crystal & symmetry & system & functional & remark & result \\
\hline
InBiSe2Te & R3m, no. 160 & atomically thin sheet, 2 layers thick & HSE06 & doubtful & conduction band minimum below the vacuum level 4.90 eV \\
AlOBr & P21/c, no. 14 & - & HSE06 & - & calculated band gap 4.81 eV \\